When mobile electrons in orthorhombic Au₂SrP₄ (Fddd) is calculated with r2SCAN + spin-orbit coupling (remark: The undoped crystal's own electrons and holes change the coefficient by 10 μV/K or more up to 10¹⁸ per cm³ at 300 K, up to 10²⁰ at 600 K and up to 10²⁰ at 900 K, and the second set's often at heavier doping and lower temperature too. Those values, of which some even have their sign reversed, hang on the gap, and on giving electrons and holes the same relaxation time. r2SCAN usually makes a gap too narrow. HSE06 gives these bands a gap of 0.45 eV), the highest power factor over relaxation time (with a coefficient of at least 100 microvolt per K, 300 K) is 16 ×10¹⁰ W/(m K² s).

We ran HSE06 + spin-orbit coupling on valence-band holes in orthorhombic SnLaBa₂S₅ (Cmc2₁) and found that its highest power factor over relaxation time (300 K) is 0.16 ×10¹⁰ W/(m K² s), its highest power factor over relaxation time (600 K) is 0.067 ×10¹⁰ W/(m K² s) and its highest power factor over relaxation time (900 K) is 0.13 ×10¹⁰ W/(m K² s).

When mobile electrons in parkerite-type Bi₂Pd₃Se₂ is calculated with r2SCAN + spin-orbit coupling (remark: The undoped crystal's own electrons and holes change the coefficient by 10 μV/K or more up to 10²¹ per cm³ at 300 K, up to 10²¹ at 600 K and up to 10²¹ at 900 K, and the second set's often at heavier doping and lower temperature too. Those values hang on the overlap, and on giving electrons and holes the same relaxation time. r2SCAN can close a real gap. HSE06 gives these bands no gap), the highest power factor over relaxation time (300 K) is 0.66 ×10¹⁰ W/(m K² s), the highest power factor over relaxation time (600 K) is 1.8 ×10¹⁰ W/(m K² s) and the highest power factor over relaxation time (900 K) is 2.7 ×10¹⁰ W/(m K² s).

We ran HSE06 + spin-orbit coupling on mobile electrons in trigonal Al₂CaC₂ (P3̄m1) and found that its highest power factor over relaxation time (300 K) is 15 ×10¹⁰ W/(m K² s), its highest power factor over relaxation time (600 K) is 39 ×10¹⁰ W/(m K² s) and its highest power factor over relaxation time (900 K) is 67 ×10¹⁰ W/(m K² s).

When valence-band holes in monoclinic MgCu₂SiSe₃S (Cm) is calculated with r2SCAN + spin-orbit coupling, the highest power factor over relaxation time (with a coefficient of at least 100 microvolt per K, 300 K) is 16 ×10¹⁰ W/(m K² s).

When valence-band holes in half-Heusler TiFeTe is calculated with r2SCAN + spin-orbit coupling (remark: The undoped crystal's own electrons and holes change the coefficient by 10 μV/K or more up to 10¹⁸ per cm³ at 900 K, and the second set's often at heavier doping and lower temperature too. Those values hang on the gap, and on giving electrons and holes the same relaxation time. r2SCAN usually makes a gap too narrow), the highest power factor over relaxation time (300 K) is 35 ×10¹⁰ W/(m K² s), the highest power factor over relaxation time (600 K) is 81 ×10¹⁰ W/(m K² s) and the highest power factor over relaxation time (900 K) is 110 ×10¹⁰ W/(m K² s).

When mobile electrons in monoclinic Al₁₄Ca₁₁O₃₂ (C2) is calculated with HSE06 + spin-orbit coupling, the highest power factor over relaxation time (300 K) is 3.0 ×10¹⁰ W/(m K² s), the highest power factor over relaxation time (600 K) is 8.4 ×10¹⁰ W/(m K² s) and the highest power factor over relaxation time (900 K) is 15 ×10¹⁰ W/(m K² s).

When valence-band holes in orthorhombic LaAsTe (Pnma) is calculated with HSE06 + spin-orbit coupling, the highest power factor over relaxation time (300 K) is 11 ×10¹⁰ W/(m K² s), the highest power factor over relaxation time (600 K) is 23 ×10¹⁰ W/(m K² s) and the highest power factor over relaxation time (900 K) is 33 ×10¹⁰ W/(m K² s).

We ran HSE06 + spin-orbit coupling on mobile electrons in cubic ScRb₃F₆ (Fm3̄m) and found that its highest power factor over relaxation time (300 K) is 3.1 ×10¹⁰ W/(m K² s), its highest power factor over relaxation time (600 K) is 8.5 ×10¹⁰ W/(m K² s) and its highest power factor over relaxation time (900 K) is 17 ×10¹⁰ W/(m K² s).

We ran r2SCAN + spin-orbit coupling on valence-band holes in tetragonal Pt₄Ti₃Sb₄ (I4̄2m) (remark: The undoped crystal's own electrons and holes change the coefficient by 10 μV/K or more up to 10¹⁹ per cm³ at 900 K, and the second set's often at heavier doping and lower temperature too. Those values hang on the gap, and on giving electrons and holes the same relaxation time. HSE06 gives these bands a gap of 1.37 eV) and found that its highest power factor over relaxation time (300 K) is 19 ×10¹⁰ W/(m K² s), its highest power factor over relaxation time (600 K) is 38 ×10¹⁰ W/(m K² s) and its highest power factor over relaxation time (900 K) is 47 ×10¹⁰ W/(m K² s).

When mobile electrons in rhombohedral In₃ScS₆ (R3) is calculated with HSE06 + spin-orbit coupling, the highest power factor over relaxation time (with a coefficient of at least 100 microvolt per K, 300 K) is 2.2 ×10¹⁰ W/(m K² s) and the highest power factor over relaxation time (with a coefficient of at least 100 microvolt per K, 600 K) is 11 ×10¹⁰ W/(m K² s).

We ran r2SCAN + spin-orbit coupling on mobile electrons in hexagonal SrP (P6̄2m) (remark: The undoped crystal's own electrons and holes change the coefficient by 10 μV/K or more up to 10¹⁸ per cm³ at 900 K, and the second set's often at heavier doping and lower temperature too. Those values hang on the gap, and on giving electrons and holes the same relaxation time. r2SCAN usually makes a gap too narrow. HSE06 gives these bands a gap of 1.12 eV) and found that its highest power factor over relaxation time (300 K) is 8.7 ×10¹⁰ W/(m K² s), its highest power factor over relaxation time (600 K) is 34 ×10¹⁰ W/(m K² s) and its highest power factor over relaxation time (900 K) is 64 ×10¹⁰ W/(m K² s).

When holes in C3H4AgN3 (Pna21) is calculated with r2SCAN + spin-orbit coupling, the highest power factor over relaxation time (300 K) is 9.3 ×10¹⁰ W/(m K² s), the highest power factor over relaxation time (600 K) is 8.6 ×10¹⁰ W/(m K² s) and the highest power factor over relaxation time (900 K) is 8.4 ×10¹⁰ W/(m K² s).

We ran r2SCAN + spin-orbit coupling on holes in PtGa (P213) (remark: The undoped crystal's own electrons and holes change the coefficient by 10 μV/K or more up to 10²¹ per cm³ at 300 K, up to 10²¹ at 600 K and up to 10²¹ at 900 K, and the second set's often at heavier doping and lower temperature too. Those values hang on the overlap, and on giving electrons and holes the same relaxation time. HSE06 gives these bands no gap) and found that its highest power factor over relaxation time (300 K) is 5.4 ×10¹⁰ W/(m K² s), its highest power factor over relaxation time (600 K) is 20 ×10¹⁰ W/(m K² s) and its highest power factor over relaxation time (900 K) is 33 ×10¹⁰ W/(m K² s).

We ran HSE06 + spin-orbit coupling on mobile electrons in rhombohedral ZrSc₃Ag₃S₈ (R3̄m) and found that its highest power factor over relaxation time (300 K) is 23 ×10¹⁰ W/(m K² s), its highest power factor over relaxation time (600 K) is 56 ×10¹⁰ W/(m K² s) and its highest power factor over relaxation time (900 K) is 77 ×10¹⁰ W/(m K² s).

We ran r2SCAN + spin-orbit coupling on valence-band holes in tetragonal AlSb (P4₂/mnm) (remark: The undoped crystal's own electrons and holes change the coefficient by 10 μV/K or more up to 10¹⁸ per cm³ at 900 K, and the second set's often at heavier doping and lower temperature too. Those values hang on the gap, and on giving electrons and holes the same relaxation time. r2SCAN usually makes a gap too narrow. HSE06 gives these bands a gap of 1.12 eV) and found that its highest power factor over relaxation time (with a coefficient of at least 100 microvolt per K, 300 K) is 4.1 ×10¹⁰ W/(m K² s), its highest power factor over relaxation time (with a coefficient of at least 100 microvolt per K, 600 K) is 13 ×10¹⁰ W/(m K² s) and its highest power factor over relaxation time (with a coefficient of at least 100 microvolt per K, 900 K) is 29 ×10¹⁰ W/(m K² s).

We ran r2SCAN + spin-orbit coupling on valence-band holes in orthorhombic Rb₂P₃ (Fmmm) (remark: The undoped crystal's own electrons and holes change the coefficient by 10 μV/K or more up to 10¹⁸ per cm³ at 900 K, and the second set's often at heavier doping and lower temperature too. Those values hang on the gap, and on giving electrons and holes the same relaxation time. r2SCAN usually makes a gap too narrow. HSE06 gives these bands a gap of 1.35 eV) and found that its highest power factor over relaxation time (300 K) is 4.0 ×10¹⁰ W/(m K² s), its highest power factor over relaxation time (600 K) is 10 ×10¹⁰ W/(m K² s) and its highest power factor over relaxation time (900 K) is 15 ×10¹⁰ W/(m K² s).

When valence-band holes in monoclinic SrSb₂ (P2₁/m) is calculated with HSE06 + spin-orbit coupling, the highest power factor over relaxation time (with a coefficient of at least 100 microvolt per K, 300 K) is 4.4 ×10¹⁰ W/(m K² s) and the highest power factor over relaxation time (with a coefficient of at least 100 microvolt per K, 600 K) is 17 ×10¹⁰ W/(m K² s).

When valence-band holes in kesterite ZnCu₂GeTe₄ is calculated with r2SCAN + spin-orbit coupling (remark: The undoped crystal's own electrons and holes change the coefficient by 10 μV/K or more up to 10²⁰ per cm³ at 300 K, up to 10²⁰ at 600 K and up to 10²⁰ at 900 K, and the second set's often at heavier doping and lower temperature too. Those values, of which some even have their sign reversed, hang on the overlap, and on giving electrons and holes the same relaxation time. r2SCAN can close a real gap. HSE06 gives these bands a gap of 0.37 eV), the highest power factor over relaxation time (300 K) is 4.9 ×10¹⁰ W/(m K² s), the highest power factor over relaxation time (600 K) is 19 ×10¹⁰ W/(m K² s) and the highest power factor over relaxation time (900 K) is 38 ×10¹⁰ W/(m K² s).

We ran r2SCAN + spin-orbit coupling on mobile electrons in orthorhombic Ti₃O₃N₂ (Cmcm) and found that its highest power factor over relaxation time (300 K) is 11 ×10¹⁰ W/(m K² s), its highest power factor over relaxation time (600 K) is 28 ×10¹⁰ W/(m K² s) and its highest power factor over relaxation time (900 K) is 41 ×10¹⁰ W/(m K² s).

When electrons in Ba2CaSnTe4 (P2/m) is calculated with HSE06 + spin-orbit coupling, the highest power factor over relaxation time (300 K) is 10 ×10¹⁰ W/(m K² s), the highest power factor over relaxation time (600 K) is 34 ×10¹⁰ W/(m K² s) and the highest power factor over relaxation time (900 K) is 61 ×10¹⁰ W/(m K² s).

When valence-band holes in orthorhombic Zn₂HgS₃ (Fdd2) is calculated with HSE06 + spin-orbit coupling, the highest power factor over relaxation time (300 K) is 14 ×10¹⁰ W/(m K² s), the highest power factor over relaxation time (600 K) is 35 ×10¹⁰ W/(m K² s) and the highest power factor over relaxation time (900 K) is 55 ×10¹⁰ W/(m K² s).

We ran HSE06 + spin-orbit coupling on mobile electrons in triclinic SbOF₃ (P1̄) and found that its highest power factor over relaxation time (300 K) is 3.5 ×10¹⁰ W/(m K² s), its highest power factor over relaxation time (600 K) is 9.7 ×10¹⁰ W/(m K² s) and its highest power factor over relaxation time (900 K) is 17 ×10¹⁰ W/(m K² s).

When valence-band holes in triclinic Au₂PdF₆ (P1̄) is calculated with r2SCAN + spin-orbit coupling (remark: The undoped crystal's own electrons and holes change the coefficient by 10 μV/K or more up to 10²⁰ per cm³ at 600 K and up to 10²¹ at 900 K, and the second set's often at heavier doping and lower temperature too. Those values, of which some even have their sign reversed, hang on the gap, and on giving electrons and holes the same relaxation time. r2SCAN usually makes a gap too narrow. HSE06 gives these bands a gap of 1.90 eV; The holes are so heavy that they may hop rather than move in bands, which the calculation assumes), the highest power factor over relaxation time (300 K) is 8.9 ×10¹⁰ W/(m K² s), the highest power factor over relaxation time (600 K) is 9.3 ×10¹⁰ W/(m K² s) and the highest power factor over relaxation time (900 K) is 5.7 ×10¹⁰ W/(m K² s).

We ran r2SCAN + spin-orbit coupling on valence-band holes in triclinic Cu₃Ag₃P₂S₈ (P1) and found that its highest power factor over relaxation time (300 K) is 5.1 ×10¹⁰ W/(m K² s), its highest power factor over relaxation time (600 K) is 17 ×10¹⁰ W/(m K² s) and its highest power factor over relaxation time (900 K) is 27 ×10¹⁰ W/(m K² s).

We ran r2SCAN + spin-orbit coupling on mobile electrons in triclinic InPSe₃S (P1) and found that its highest power factor over relaxation time (with a coefficient of at least 100 microvolt per K, 300 K) is 4.0 ×10¹⁰ W/(m K² s) and its highest power factor over relaxation time (with a coefficient of at least 100 microvolt per K, 600 K) is 13 ×10¹⁰ W/(m K² s).

We ran HSE06 + spin-orbit coupling on holes in Ag2HgI4 (I-4) and found that its highest power factor over relaxation time (300 K) is 7.1 ×10¹⁰ W/(m K² s), its highest power factor over relaxation time (600 K) is 20 ×10¹⁰ W/(m K² s) and its highest power factor over relaxation time (900 K) is 34 ×10¹⁰ W/(m K² s).

We ran HSE06 + spin-orbit coupling on valence-band holes in orthorhombic IrTaSi (Pnma) and found that its highest power factor over relaxation time (300 K) is 0.0024 ×10¹⁰ W/(m K² s), its highest power factor over relaxation time (600 K) is 0.0043 ×10¹⁰ W/(m K² s) and its highest power factor over relaxation time (900 K) is 0.013 ×10¹⁰ W/(m K² s).

When holes in PbFCl-type CaHCl (P4/nmm) is calculated with HSE06 + spin-orbit coupling, the highest power factor over relaxation time (300 K) is 11 ×10¹⁰ W/(m K² s), the highest power factor over relaxation time (600 K) is 21 ×10¹⁰ W/(m K² s) and the highest power factor over relaxation time (900 K) is 29 ×10¹⁰ W/(m K² s).

When valence-band holes in monoclinic SnHgAg₂Te₂S₂ (C2) is calculated with HSE06 + spin-orbit coupling, the highest power factor over relaxation time (300 K) is 12 ×10¹⁰ W/(m K² s), the highest power factor over relaxation time (600 K) is 32 ×10¹⁰ W/(m K² s) and the highest power factor over relaxation time (900 K) is 49 ×10¹⁰ W/(m K² s).

When valence-band holes in monoclinic SnTi₉O₂₀ (C2/m) is calculated with r2SCAN + spin-orbit coupling, the highest power factor over relaxation time (300 K) is 6.0 ×10¹⁰ W/(m K² s), the highest power factor over relaxation time (600 K) is 14 ×10¹⁰ W/(m K² s) and the highest power factor over relaxation time (900 K) is 21 ×10¹⁰ W/(m K² s).

We ran HSE06 + spin-orbit coupling on mobile electrons in rhombohedral Ga₅InAs₄ (R3m) and found that its highest power factor over relaxation time (900 K) is 0.64 ×10¹⁰ W/(m K² s).